Calculated properties

compound	space group	method	result
trigonal Nb2CI2	P-3m1, #164	r2SCAN+rVV10	unit cell volume (Z = 1) 106.7 Å³
Rh2O3(II)-type Ga2O3	-	DFT-PBEsol	unit cell volume (20 atoms) 188.9 Å³; volume per atom 9.444 Å³
monoclinic Li2Ag4O3	C2/m, #12	DFT-PBEsol	unit cell volume 470.9 Å³; number of atoms in the cell 36
orthorhombic Rb2LiVTe4	Fddd, #70	r2SCAN+rVV10	unit cell volume (64 atoms) 2303 Å³; volume per atom 35.98 Å³
rhombohedral PtAuIn2Ge2	R-3m, #166	SevenNet-l3i5 (machine-learned potential)	unit cell volume (hexagonal axes, Z = 3) 399.8 Å³
tetragonal ordered Hf0.5Ti0.5Ag	P4mm, #99	MACE-MPA-0 (machine-learned potential)	unit cell volume 73.41 Å³; number of atoms in the cell 4
rhombohedral BaLaAsSe	R3m, #160	DFT (r2SCAN)	unit cell volume (hexagonal axes, 12 atoms) 398.0 Å³; volume per atom 33.16 Å³
orthorhombic Na2BaSi4	Ima2, #46	hybrid DFT (HSE06)	unit cell volume (Z = 8) 1464 Å³; volume per atom 26.14 Å³